First-principles data

Zn2NCl (P-4m2) | MACE-MPA-0 (machine-learned potential) | cell volume (Z = 1) 71.82 Å³ | volume per atom 17.95 Å³
D019 lanthanum trialuminide | PBEsol | cell volume V (Z = 2) 173.4 Å³